Calculated properties

formula & space group & system & method & remark & metastable transition level ε(2-/3-) measured from the VBM [eV] \\
\hline
wurtzite AlN & P6$_{3}$mc, no. 186 & vacancy–boron complex (V$_\text{N}$–B$_\text{Al}$) & r2SCAN meta-GGA & B_Al–v_N(-3) can rearrange into a lower defect; B_Al–v_N can rearrange into a lower defect & 4.85 \\